First-principles data

Q: What does r2SCAN meta-GGA give for a dilute Cu impurity in Mn23C6 (space group Fm-3m) (remark: it replaces Mn; with a chemical potential of -0.07 eV for the replaced atom)?
A: The impurity solution energy relative to its pure element is -0.51 eV.

Task: estimate the r2SCAN meta-GGA result for a dilute Y impurity in face-centered tetragonal In (remark: it replaces In).
Answer: impurity solution energy relative to its pure element -1.57 eV, ΔH_sol at saturation 0.54 eV and volume difference relative to the pure host -4.0 Å³ per solute atom

Task: estimate the r2SCAN meta-GGA result for a dilute Sb impurity in α-Ta (remark: it replaces Ta).
Answer: impurity solution energy relative to its pure element -0.46 eV, ΔH_sol at saturation 0.67 eV, volume difference relative to the pure host 2.4 Å³ per solute atom and maximum binding energy between the solute and a neighbouring vacancy 0.45 eV